Calculated properties

r²SCAN gives SrCa8Mg4 (I4/mmm) a maximum ρλ over the transport axes of 26.1 ×10⁻¹⁶ Ω m² and a charge-current spin polarization P_j of -6 %.

r²SCAN gives TaTi2Zn2 (I4/mmm) a d ln M/d ln V of 0.92.

r2SCAN+rVV10 gives C10H10Br2Cu2N2 (P-1) a m_e* at 14° from [101] of 10 mₑ, a m_e* at 15° from [10−1] of 15 mₑ and an electron effective mass at 18° from the normal to the ac plane of 32 mₑ.

r²SCAN predicts that LaZrNi2 (P4/mmm) has a lightness (L*) of 76, an a* (CIELAB colour) of 1, a CIELAB b* of 1 and a C* of 1.

HSE06 gives tetragonal perovskite O3SrZr (at p = 12 GPa) a calculated bandgap energy of 5.5 eV.

r²SCAN gives Sn_Hf–Zr_Hf in monoclinic HfO2 an E(0/2-) - E_VBM of 3.79 eV.

r2SCAN+U predicts that LuO3V perovskite has an elastic tensor component C11 of 368 GPa, an elastic tensor component C12 of 151 GPa, an elastic tensor component C13 of 158 GPa, an elastic tensor component C22 of 311 GPa, an elastic tensor component C23 of 122 GPa and an elastic tensor component C33 of 309 GPa.

r²SCAN gives DyInPd (P-62m) a bare plasma frequency ω_pl of 3.77 eV, a v_F,rms of 3.68 ×10⁵ m/s, a resistivity–mean free path product (ρλ) of 16.0 ×10⁻¹⁶ Ω m², a lowest plasma frequency ω_p of 2.92 eV, a Drude plasma energy (maximum over directions) of 5.05 eV and a resistivity scaling figure of merit ρλ for the best axis of 9.63 ×10⁻¹⁶ Ω m².

HSE06 + SOC gives positive charge carriers (holes) in Cr2MoSi6 (C222) a Seebeck coefficient at 600 K and a carrier concentration of 1e+18 cm⁻³ of 644 uV/K, a Seebeck coefficient at 600 K and a carrier concentration of 1e+19 cm⁻³ of 446 uV/K, a Seebeck coefficient at 600 K and a carrier concentration of 1e+20 cm⁻³ of 256 uV/K and a Seebeck coefficient at 600 K and a carrier concentration of 1e+21 cm⁻³ of 116 uV/K.

r²SCAN predicts that dolomite-type B2BaO6Sn has an electric field gradient V_zz at Ba of -8.52 ×10²¹ V/m², a η_Q(Ba) of 0.00, a Ba quadrupolar coupling constant C_Q (absolute value) of 48.6 MHz, a maximum barium nuclear quadrupole resonance (NQR) frequency of 24.3 MHz, an electric field gradient V_zz at Sn of 1.02 ×10²¹ V/m² and a η_Q(Sn) of 0.00.

r²SCAN predicts that Al2Ga2Mn3 (C2/m) has a bare plasma frequency ω_pl of 2.90 eV, a v_F,rms of 3.45 ×10⁵ m/s, a resistivity–mean free path product (ρλ) of 21.5 ×10⁻¹⁶ Ω m², a lowest plasma frequency ω_p of 2.48 eV, a Drude plasma energy (maximum over directions) of 3.15 eV and a resistivity scaling figure of merit ρλ for the best axis of 17.8 ×10⁻¹⁶ Ω m².

r2SCAN+rVV10 gives C12H36GaI3O6S6 (R-3) a 4s orbital population per Ga atom (occupied states) of 0.5, a centroid of the occupied Ga 4s PDOS (E_VBM = 0) of -8.97 eV, a 4p orbital population per Ga atom (occupied states) of 0.8, a centroid of the occupied Ga 4p PDOS (E_VBM = 0) of -7.01 eV, a 1s orbital population per H atom (occupied states) of 0.6 and a centroid of the occupied H 1s PDOS (E_VBM = 0) of -5.88 eV.

r2SCAN+rVV10 with HSE06 band edges gives a MgNb2O6(100)/monoclinic HfZrO4(102) [ferroelectric hafnia (210)] heterostructure a valence band offset (MgNb2O6 relative to HfZrO4) of -0.541 eV and a conduction band offset (MgNb2O6 relative to HfZrO4) of -1.08 eV.

r2SCAN+rVV10 gives C9H15CoNO7P2 (Cc) a mean atoms-in-molecules (AIM) basin volume for N of 8.5 Å^3, a mean atoms-in-molecules (AIM) basin volume for H of 5.1 Å^3, a mean atoms-in-molecules (AIM) basin volume for Co of 9.4 Å^3, a mean atoms-in-molecules (AIM) basin volume for C of 10.7 Å^3, a mean atoms-in-molecules (AIM) basin volume for P of 3.5 Å^3 and a mean atoms-in-molecules (AIM) basin volume for O of 16.2 Å^3.

r²SCAN gives AgBa2GaRh (P4/nmm) (remark: metallic, and in good metals electrons carry most of the heat) a Pugh ratio (K/G) of 1.82, a longitudinal wave velocity of 2.65 km s⁻¹, a S-wave velocity V_S of 1.49 km s⁻¹, an average speed of sound of 1.66 km s⁻¹, a Θ_D of 155 K and a glass limit of κ_lat of 0.31 W m⁻¹ K⁻¹.

r²SCAN gives Co5CuGa6 (P2/m) a minimum cobalt–gallium bond distance d_min of 2.45 Å and a minimum copper–gallium bond distance d_min of 2.52 Å.